formula, symmetry, functional, enthalpy of formation [eV/atom], measured
hexagonal TlF₃, "P6₃/m, No. 176", HSE06, -1.79, "TlF3 (orthorhombic, Pnma): formation enthalpy -573 kJ/mol"